At the r2SCAN+rVV10 level, Ga2Te5 [C2/m] (at 300 K) shows a median speed (heat carriers along the worst direction) of 0.84 km/s and a median lifetime (heat carriers along the worst direction) of 40 ps.

According to r2SCAN, YZrPt<sub>6</sub> [Fm-3m] has a shear modulus of 93 GPa and a Young's modulus of 243 GPa.

At the r2SCAN level, BaMg<sub>2</sub>Au<sub>4</sub>Al [R-3m] shows a unscreened plasma energy of free electrons of 4.68 eV, a least unscreened plasma energy over polarisations of 3.00 eV, a plasmonic quality −ε1/ε2 at 633 nm of 0.47, a sunlight absorbed by an opaque piece of 32 %, a daylight through a 10 nm film of 20 % and a width of hyperbolic range of 0.00 eV.

According to MACE-MPA-0 (machine-learned potential), MgY<sub>2</sub>Ag [P4/mmm] has a volume of 25.8 Å³ per atom.

At the HSE06+SOC level, Ca3SbAs [Pmmn] shows a undoped Seebeck coefficient (900 K) of -142 μV/K.

According to r2SCAN, VCoAl [Cmcm] has a unscreened plasma energy of free electrons of 3.17 eV, a least unscreened plasma energy over polarisations of 1.59 eV, a lowest plasmon of 19.21 eV, a plasmonic quality −ε1/ε2 at 633 nm of 0.04, a sunlight absorbed by an opaque piece of 42 % and a daylight through a 10 nm film of 23 %.

According to r2SCAN, La<sub>2</sub>Cu<sub>4</sub>AsP<sub>3</sub> [P-4m2] has a band centre from the Fermi level (filled shells, As 4s) of -11.58 eV, an electrons per atom (filled shells, As 4p) of 3.7, a band centre from the Fermi level (filled shells, As 4p) of -4.25 eV, an electrons per atom (filled shells, P 3p) of 4.0 and a band centre from the Fermi level (filled shells, P 3p) of -4.21 eV.

At the the study of a defect (r2SCAN, along one configuration coordinate) level, a germanium atom occupying an oxygen lattice site in moganite (silicon(IV) oxide) shows a width of the defect's emission band at half its height, at 300 K of 0.80 eV and a defect's Huang-Rhys factor of 23.6.

According to PBEsol+DMFT, CoPd<sub>2</sub>Zn [P4mm] has a calculated band gap of 0.00 eV.

At the r2SCAN level, CsCuRuF<sub>6</sub> [C2/c] shows a mean electron effective mass of 26.00 electron masses.

According to HSE06, Hf<sub>2</sub>NbCN [R3m] (remark: doubtful: it includes the strain energy of another functional's geometry) has a formation energy of -1.10 eV per atom.

At the r2SCAN with HSE06 band edges level, a holmium atom occupying a silver lattice site in AgCu<sub>2</sub>SbS<sub>4</sub> [I-42m] (in the growth that favours it most) (remark: further charges may be stable) shows a formation energy with Fermi level at valence band top (charge +2) of 1.42 eV, a formation energy with Fermi level at valence band top (charge +1) of 2.00 eV and a formation energy with Fermi level at valence band top (charge 0) of 2.51 eV.

According to r2SCAN+rVV10, Cd<sub>2</sub>Sn<sub>2</sub>As<sub>3</sub>P [C2] has a rms displacement along one axis at 0 K (Cd) of 0.047 Å, a rms displacement along one axis at 0 K (Sn) of 0.040 Å, a rms displacement along one axis at 0 K (As) of 0.043 Å and a rms displacement along one axis at 0 K (P) of 0.051 Å.

According to r2SCAN, the (210) surface of cubic RbCdF3 [Pm-3m] (ending in half a plane of RbF over CdF2, from the bulk band edges) has a surface ionization energy of 6.32 eV.

At the r2SCAN level, HfZnIn2 [P4/mmm] shows a field gradient Vzz (Hf) of 1.47 ×10²¹ V/m², a field gradient's asymmetry (Hf) of 0.00, a quadrupole coupling size (Hf) of 119 MHz, a highest NQR line (Hf) of 25.6 MHz, a field gradient Vzz (Zn) of 4.83 ×10²¹ V/m² and a field gradient's asymmetry (Zn) of 0.00.

According to r2SCAN+U, La<sub>2</sub>FeGeO<sub>6</sub> [P-1] has a net magnetic moment of 0.00 μB per atom.